monoclinic magnesium molybdenum oxide (Mg9Mo3O16) in P2 by r2SCAN+U => volume of the conventional unit cell (28 atoms) 311.6 Å³
rhombohedral HgCdSTe in R3m by DFT (PBEsol) => volume of the conventional unit cell (hexagonal axes) 710.8 Å³, number of formula units Z 6, volume per atom 29.62 Å³
FeB-type HfSi in Pnma by DFT-LDA => volume of the conventional unit cell 130.9 Å³, number of formula units Z 4, volume per atom 16.36 Å³
corundum-type titanium sesquioxide by r2SCAN meta-GGA => volume of the conventional unit cell (hexagonal axes, 30 atoms) 309.4 Å³
monoclinic zirconium titanium telluride (ZrTiTe4) in P2/m by optB88-vdW => volume of the conventional unit cell 174.8 Å³, number of atoms in the cell 6
wurtz-stannite Li2CdSiS4 by r2SCAN meta-GGA => volume of the conventional unit cell 330.6 Å³, number of atoms in the cell 16, volume per atom 20.66 Å³
tetragonal strontium iron molybdate in I4/m by MACE-MPA-0 (machine-learned potential) => volume of the conventional unit cell 258.0 Å³, number of atoms in the cell 20
C15 ErPt2 by BLYP => volume of the conventional unit cell 472.1 Å³, number of formula units Z 8
trigonal Zn-Ga-Al compound ZnGa4Al7 in P-3m1 by r2SCAN meta-GGA => volume of the conventional unit cell (Z = 1) 194.2 Å³
tetragonal BFN in P4/mmm by DFT (PBE) => volume of the conventional unit cell 138.3 Å³, number of atoms in the cell 10
tetragonal manganese thorium nitride (Mn2Th3N6) in I4/mmm by r2SCAN meta-GGA => volume of the conventional unit cell 309.3 Å³, number of atoms in the cell 22
monoclinic Rb2GeSe3 in C2/m by HSEsol => volume of the conventional unit cell 813.8 Å³, number of formula units Z 4, volume per atom 33.91 Å³
rhombohedral holmium iridium oxide (Ho6IrO12) in R-3 by r2SCAN meta-GGA => volume of the conventional unit cell (hexagonal axes) 754.1 Å³, number of formula units Z 3
monoclinic PbCd3TeSSe2 in Cm by r2SCAN meta-GGA => volume of the conventional unit cell (16 atoms) 490.3 Å³, volume per atom 30.64 Å³
triclinic Ag4Zn2SnGeS8 in P1 by r2SCAN meta-GGA => volume of the conventional unit cell 356.3 Å³, number of formula units Z 1
monoclinic magnesium molybdenum nitride (Mg3MoN4) in C2 by r2SCAN meta-GGA => volume of the conventional unit cell (Z = 2) 164.2 Å³